## Fe<sub>5</sub>O<sub>2</sub>F<sub>8</sub> (space group #14)
r2SCAN+U results
magnetisation: 0.13 T

## Ca<sub>8</sub>Cu<sub>2</sub>Au (space group #8)
r2SCAN meta-GGA results
plasma frequency: 2.59 eV
rms Fermi velocity: 3.18 ×10⁵ m/s
resistivity times mean free path: 25.1 ×10⁻¹⁶ Ω m²
lowest plasma frequency: 2.40 eV
highest plasma frequency: 2.70 eV
resistivity times mean free path along best axis: 23.4 ×10⁻¹⁶ Ω m²

## K<sub>2</sub>Ac<sub>2</sub>NpS<sub>6</sub> (space group #12)
r2SCAN+rVV10 results
magnetisation: 0.10 T

## Sc5In2Bi (space group I4/mcm)
r2SCAN meta-GGA results
quadrupole coupling size (Bi): 266 MHz
highest NQR line (Bi): 44.4 MHz

## LaNiRhIn (space group #51)
r2SCAN meta-GGA results
volume: 20.3 Å³/atom

## ScNpCl6 (space group C2/m)
HSE06 hybrid DFT results
calculated band gap: 2.93 eV

## RhPtAuIn (space group #47)
r2SCAN meta-GGA results
interband ε2 (0.5 eV): 53
interband ε2 (0.75 eV): 32
interband ε2 (1 eV): 26
interband ε2 (1.25 eV): 22
interband ε2 (1.5 eV): 24
interband ε2 (2 eV): 20

## Ba<sub>2</sub>AgSn (space group #225)
r2SCAN meta-GGA results
absorption of a small sphere in water (400 to 700 nm): 22 μm²/μm³
absorption of a small sphere in water (700 to 1350 nm): 6.2 μm²/μm³

## NaSmSe<sub>2</sub> (space group #166), Sm-site Zr (ZrSm), at the defect's most favorable μ limit
r2SCAN+rVV10 with HSE06 band edges results
remark: further charges may be stable
formation energy with Fermi level in mid gap: -0.39 eV

## DyRuB2 (space group Pnma)
r2SCAN meta-GGA results
bulk modulus: 196 GPa

## NaTaS5 (space group P21/c)
r2SCANh results
calculated least direct gap: 2.29 eV
calculated band gap with spin-orbit coupling: 2.24 eV
density: 3.95 g/cm³
energy above competing phases: 5 meV/atom

## Zr<sub>6</sub>CoAu<sub>2</sub> (space group #189)
r2SCAN meta-GGA results
resistivity times mean free path along worst axis: 21.1 ×10⁻¹⁶ Ω m²

## K<sub>3</sub>Ce<sub>3</sub>ThSe<sub>8</sub> (space group #166)
r2SCAN+rVV10 results
energy above hull: 24 meV/atom
cohesive energy: 4.92 eV/atom
density: 4.68 g/cm³
formation energy with spin-orbit coupling: -1.999 eV/atom

## Sr6PtAu5 (space group Cmmm)
r2SCAN meta-GGA results
states at the Fermi level: 0.62 per eV per atom

## I-42d CaGeN2(110) on I4/mmm CaO2(001)
r2SCAN+rVV10 with HSE06 band edges results
valence offset (film less substrate): 1.64 eV

## shandite-type Pd<sub>3</sub>Pb<sub>2</sub>S<sub>2</sub>
r2SCAN meta-GGA results
volume: 20.8 Å³/atom

## Sr2Rh3CuSn4 (space group P-4m2)
r2SCAN meta-GGA results
electrons per atom (filled shells, Rh 4d): 8.6
band centre from the Fermi level (filled shells, Rh 4d): -2.25 eV
electrons per atom (filled shells, Cu 3d): 9.8
band centre from the Fermi level (filled shells, Cu 3d): -3.20 eV
electrons per atom (filled shells, Sn 5s): 1.5
band centre from the Fermi level (filled shells, Sn 5s): -7.72 eV

## Ni2AgGa (space group P4/mmm)
r2SCAN meta-GGA results
colour CIELAB (L*): 80
colour CIELAB (a*): 1
colour CIELAB (b*): 9
colour CIELAB (C*): 9

## Cu<sub>3</sub>Sc<sub>3</sub>SiSe<sub>8</sub> (space group #81)
DFT (PBEsol) results
volume: 23.8 Å³/atom

## Ni<sub>2</sub>AgCuSn<sub>4</sub> (space group #164)
AM05 results
remark: doubtful: it includes the strain energy of another functional's geometry
formation energy: -0.17 eV/atom

## titanium monoantimonide (space group #194)
r2SCAN meta-GGA results
absorption of a small sphere in water (400 to 700 nm): 12 μm²/μm³
absorption of a small sphere in water (700 to 1350 nm): 6.1 μm²/μm³

## germanium diselenide (space group #164)
HSE06+D3 results
calculated band gap: 0.31 eV
experimental value: GeSe2 (amorphous): optical gap 2.2 eV (optical absorption)

## alpha-terbium disilicate, (001) surface plane, outermost layer O, subsurface O, O and Si
r2SCAN meta-GGA results
surface energy: 1.10 J/m2

## Rb<sub>2</sub>GeS<sub>3</sub> (space group #12)
r2SCAN+rVV10 results
energy above hull: 0.0 meV/atom
cohesive energy: 3.62 eV/atom
density: 3.14 g/cm³